{"formula": "Ba2CaTe2", "sg": "P4/mbm", "xc": "r²SCAN+rVV10", "V_zz(Ba) [×10²¹ V/m²]": -4.78, "asymmetry parameter of the electric field gradient at Ba": 0.83, "absolute value of eQV_zz/h at the barium nucleus [MHz]": 27.3, "highest ν_NQR(Ba) [MHz]": 15.1, "V_zz(Ca) [×10²¹ V/m²]": -2.63, "asymmetry parameter of the electric field gradient at Ca": 0.00}
{"formula": "Zn2Ga5Sn", "sg": "Immm", "xc": "DFT (r2SCAN)", "V_zz(Zn) [×10²¹ V/m²]": -2.08, "asymmetry parameter of the electric field gradient at Zn": 0.90, "absolute value of eQV_zz/h at the zinc nucleus [MHz]": 6.14, "highest ν_NQR(Zn) [MHz]": 1.65, "V_zz(Sn) [×10²¹ V/m²]": 2.18, "asymmetry parameter of the electric field gradient at Sn": 0.64}